DFT results

Within r2SCAN+rVV10 with HSE06 band edges, B on Si's site in AgAlSiSe4 (I-4) (in the growth that favours it most) is found to have an energy of formation for net charge 0 with the electron chemical potential at the VBM of 1.30 eV and an energy of formation for net charge -1 with the electron chemical potential at the VBM of 1.51 eV.